Q: What does optPBE-vdW give for Cs$_{2}$K$_{2}$NiO$_{4}$ [Cm, No. 8] (remark: another spin order may be lower)?
A: The magnetic moment is 2.00 μB per formula unit.

Q: What does PBEsol give for AgZn15Sn16Sb32 [P-4]?
A: The magnetic moment is 0.00 μB per formula unit.

Q: What does r²SCAN+U give for nickel trifluoride [I4$_{1}$/a, No. 88]?
A: The magnetic moment is 1.0 μB per formula unit.

Task: estimate the PBEsol result for C15 TaV$_{2}$ [Fd$\bar{3}$m, No. 227].
Answer: magnetic moment 0.00 μB per formula unit

Q: What does BLYP give for KYbSiS4 [P21] (remark: in its own antiferromagnetic order)?
A: The magnetic moment is 0.00 μB per formula unit.

Q: What does r²SCAN+D4 give for LiBiO$_{2}$ [Pnma, No. 62]?
A: The magnetic moment is 0.00 μB per formula unit.

Task: estimate the r2SCAN result for GaHf$_{3}$N$_{2}$ [P6$_{3}$/mmc, No. 194].
Answer: magnetic moment 0.00 μB per formula unit

Task: estimate the r2SCAN result for NaHg8 [I4/mmm].
Answer: magnetic moment 0.00 μB per formula unit

Task: estimate the r2SCAN result for CoNi [R$\bar{3}$m, No. 166].
Answer: magnetic moment 2.5 μB per formula unit

Task: estimate the HISS result for NaAc2FeSe6 [Fm-3m] (remark: another spin order may be lower).
Answer: magnetic moment 3.51 μB per formula unit

Task: estimate the r2SCAN result for Ta$_{3}$Mo$_{2}$C$_{4}$ [R$\bar{3}$m, No. 166].
Answer: magnetic moment 0.00 μB per formula unit

Task: estimate the M06-SX result for CrInTe$_{4}$ [P2/m, No. 10].
Answer: magnetic moment 0.00 μB per formula unit